## tetragonal V2CrRu in P4/mmm
r2SCAN meta-GGA results
Drude plasma energy ħΩ_p: 4.50 eV
square root of the mean-square Fermi velocity: 4.25 ×10⁵ m/s
product of resistivity and mean free path: 12.1 ×10⁻¹⁶ Ω m²
lowest free-carrier plasma energy: 4.06 eV
ħω_p (max): 4.71 eV
resistivity × MFP along the best axis: 11.1 ×10⁻¹⁶ Ω m²